{"formula": "C4H3BrO4", "sg": "#2", "xc": "r2SCAN+rVV10", "hole mass (at 9° from a) [m_e]": 3.5, "hole mass (at 16° from the normal to the ac plane) [m_e]": 30}
{"formula": "YAl2CmO6", "sg": "Imm2", "xc": "r2SCAN", "hole mass (along a) [m_e]": 1.4, "hole mass (along c) [m_e]": 1.8, "hole mass (along b) [m_e]": 1.9}
{"formula": "VGa4LiO8", "sg": "#12", "xc": "r2SCAN+U", "hole mass (along b) [m_e]": 11, "hole mass (along c) [m_e]": 40}
{"formula": "AgAcOSe", "sg": "#129", "xc": "r2SCAN", "hole mass (in the ab plane) [m_e]": 0.56, "hole mass (along c) [m_e]": 1.7}